Simulation summary

With PBE0, we obtain for N substituting for O complexed with an Y monovacancy in cubic O3Y2 [Ia-3, no. 206] (remark: N_O–v_Y(-4) may not be converged) a binding energy (positive if they attract) (N_O(-1) + v_Y(-3) → N_O–v_Y(-4)) of -1.56 eV.
Calculations on F substituting for O complexed with Mg substituting for Hf in monoclinic HfO2 with PBE0 yield a binding energy (positive if they attract) (F_O(+1) + Mg_Hf(-2) → F_O–Mg_Hf(-1)) of 1.04 eV.
Calculations on an Al substitutional complexed with a Ge substitutional in diamond (C) with r²SCAN yield a binding energy (positive if they attract) (Al_C(+1) + Ge_C(0) → Al_C–Ge_C(+1)) of 1.22 eV, a binding energy (positive if they attract) (Al_C(0) + Ge_C(0) → Al_C–Ge_C(0)) of -0.93 eV and a binding energy (positive if they attract) (Al_C(-1) + Ge_C(0) → Al_C–Ge_C(-1)) of -3.01 eV.
Calculations on Ge substituting for Al complexed with Zr substituting for Al in α-Al2O3 with PBE0 (remark: some electrons of Ge_Al–Zr_Al(-3) may be the host's own) yield a binding energy (positive if they attract) (Ge_Al(-2) + Zr_Al(-1) → Ge_Al–Zr_Al(-3)) of 1.25 eV.
With HSE06, we obtain for a copper–oxygen divacancy in Cu2O [Pn-3m, no. 224] (remark: the host may rearrange around v_Cu(0)) a binding energy (positive if they attract) (v_Cu(0) + v_O(0) → v_Cu–v_O(0)) of -0.08 eV.
With HSE06, we obtain for Hf substituting for Al complexed with Zn substituting for Al in AlN a binding energy (positive if they attract) (Fermi level at the valence band's top) of 0.03 eV, a binding energy (positive if they attract) (Fermi level at mid-gap) of 0.65 eV, a binding energy (positive if they attract) (Fermi level at the conduction band's bottom) of 0.06 eV and a binding energy (positive if they attract) (between neutral defects) of 4.69 eV.
Calculations on Mg on Ti's site next to N on O's site in anatase TiO2 [I41/amd] with HSE06 yield a binding energy (positive if they attract) (Mg_Ti(-2) + N_O(+4) → Mg_Ti–N_O(+2)) of 1.04 eV, a binding energy (positive if they attract) (Mg_Ti(-2) + N_O(+2) → Mg_Ti–N_O(0)) of 0.60 eV and a binding energy (positive if they attract) (Mg_Ti(-2) + N_O(-1) → Mg_Ti–N_O(-3)) of -0.53 eV.
With HSE06, we obtain for Al substituting for Zr complexed with Si substituting for Hf in HfO4Zr [Pc, no. 7] (an ordered alloy) (remark: some electrons of Al_Zr–Si_Hf(-3) may be the host's own; some electrons of Si_Hf(-2) may be the host's own) a binding energy (positive if they attract) (Al_Zr(-1) + Si_Hf(-2) → Al_Zr–Si_Hf(-3)) of -0.05 eV.
Calculations on N substituting for O complexed with an interstitial F atom in monoclinic O2Zr [P21/c, no. 14] with PBE0 (remark: N_O–F_i(+6) can rearrange into a lower defect; the host may rearrange around N_O–F_i(+6); N_O–F_i(+6) may not be converged; N_O–F_i can rearrange into a lower defect; F_i(+1) can rearrange into a lower defect; F_i can rearrange into a lower defect) yield a binding energy (positive if they attract) (N_O(+5) + F_i(+1) → N_O–F_i(+6)) of 1.61 eV.
Calculations on S substituting for As complexed with an interstitial H atom in CuAu-type As2GaIn (an ordered alloy) with HSE06 yield a binding energy (positive if they attract) (S_As(+1) + H_i(+1) → S_As–H_i(+2)) of -0.32 eV and a binding energy (positive if they attract) (S_As(+1) + H_i(+1) + 2 e⁻ → S_As–H_i(0)) of 0.38 eV.
With HSE06, we obtain for Sn on Ge's site next to a vacancy of Ge in zinc-blende SiGe [F-43m] (an ordered alloy) (remark: Sn_Ge–v_Ge(-1) can rearrange into a lower defect; Sn_Ge(0) can rearrange into a lower defect; v_Ge(-1) can rearrange into a lower defect) a binding energy (positive if they attract) (Fermi level at mid-gap) of 0.43 eV.
With HSE06, we obtain for Be on B's site next to O on N's site in BN [F-43m] a binding energy (positive if they attract) (Be_B(-1) + O_N(+1) → Be_B–O_N(0)) of 1.54 eV.
Calculations on Al substituting for La complexed with N substituting for O in A-La2O3 with HSE06 yield a binding energy (positive if they attract) (Al_La(0) + N_O(-1) → Al_La–N_O(-1)) of 0.19 eV.
With HSE06, we obtain for Ca substituting for Ga complexed with Zn substituting for Ga in GaN a binding energy (positive if they attract) (Ca_Ga(0) + Zn_Ga(-1) → Ca_Ga–Zn_Ga(-1)) of 0.40 eV and a binding energy (positive if they attract) (Ca_Ga(-1) + Zn_Ga(-1) → Ca_Ga–Zn_Ga(-2)) of -0.48 eV.
Calculations on S on O's site next to interstitial Li in α-quartz SiO2 [P3221] with PBE0 (remark: the host may rearrange around S_O–Li_i(-1); the host may rearrange around Li_i(-1)) yield a binding energy (positive if they attract) (S_O(0) + Li_i(-1) → S_O–Li_i(-1)) of 0.73 eV.
Calculations on B on Si's site next to interstitial H in diamond cubic Si [Fd-3m] with HSE06 yield a binding energy (positive if they attract) (Fermi level at the valence band's top) of 0.87 eV, a binding energy (positive if they attract) (Fermi level at mid-gap) of 0.87 eV, a binding energy (positive if they attract) (Fermi level at the conduction band's bottom) of 0.18 eV and a binding energy (positive if they attract) (between neutral defects) of 1.82 eV.
Calculations on O on the N site complexed with an interstitial H atom in sinoite (N2OSi2) with r²SCAN (remark: O_N–H_i(+2) is lower with its parts further apart) yield a binding energy (positive if they attract) (O_N(+1) + H_i(+1) → O_N–H_i(+2)) of -1.08 eV.
With PBE0, we obtain for Li substituting for Zn complexed with Sn substituting for Zn in OZn (remark: Li_Zn probably holds its hole too weakly here) a binding energy (positive if they attract) (Li_Zn(-1) + Sn_Zn(+2) → Li_Zn–Sn_Zn(+1)) of 1.11 eV.
Calculations on Si substituting for Ga complexed with an interstitial F atom in GaInO4Zn [P2/m, no. 10] (an ordered alloy) with PBE0 (remark: Si_Ga–F_i(0) can rearrange into a lower defect; Si_Ga–F_i can rearrange into a lower defect; F_i can rearrange into a lower defect) yield a binding energy (positive if they attract) (Si_Ga(+1) + F_i(-1) → Si_Ga–F_i(0)) of 0.36 eV.
Calculations on Al substituting for Sn complexed with Ga substituting for Sn in cassiterite (O2Sn) with HSE06 yield a binding energy (positive if they attract) (Fermi level at mid-gap) of -0.29 eV and a binding energy (positive if they attract) (Fermi level at the conduction band's bottom) of -0.40 eV.
With HSE06, we obtain for Be substituting for Al complexed with an Al monovacancy in AlAs (remark: Be_Al–v_Al can rearrange into a lower defect; v_Al can rearrange into a lower defect) a binding energy (positive if they attract) (Fermi level at mid-gap) of -0.17 eV and a binding energy (positive if they attract) (Fermi level at the conduction band's bottom) of -1.12 eV.
With HSE06, we obtain for S substituting for As complexed with Se substituting for As in AsGa a binding energy (positive if they attract) (S_As(+1) + Se_As(+1) → S_As–Se_As(+2)) of -0.28 eV.
Calculations on S substituting for O complexed with an O interstitial in β-Ga2O3 with HSE06 (remark: S_O–O_i(+4) can rearrange into a lower defect; S_O–O_i(+4) may not be converged; the host may rearrange around S_O–O_i(+4); S_O(+4) may not be converged; the host may rearrange around S_O(+4)) yield a binding energy (positive if they attract) (Fermi level at the host's own trapped hole's level) of -0.13 eV.
Calculations on O substituting for S complexed with Re substituting for W in 2H-S2W with HSE06 (remark: the donor level of Re_W is probably too deep) yield a binding energy (positive if they attract) (O_S(0) + Re_W(+1) → O_S–Re_W(+1)) of -0.25 eV and a binding energy (positive if they attract) (O_S(0) + Re_W(0) → O_S–Re_W(0)) of -0.16 eV.